Simulation summary

At the DFT-LDA level, YBi [Pm-3m] (remark: doubtful) shows a mean Fermi velocity of 3.443 10⁵ m/s. According to HSE06 hybrid DFT, HfPd [P4/nmm] (remark: doubtful) has a mean Fermi velocity of 3.163 10⁵ m/s. According to AM05, AgAuNiSn [P3m1] (at 10 GPa) (remark: doubtful) has a mean Fermi velocity of 6.043 10⁵ m/s. At the r2SCAN meta-GGA level, NiAl3 (nickel trialuminide) [Pmmm] (remark: doubtful) shows a mean Fermi velocity of 7.355 10⁵ m/s. According to HSE06 hybrid DFT, Cu2GaSi [P4/mmm] (remark: doubtful) has a mean Fermi velocity of 9.672 10⁵ m/s.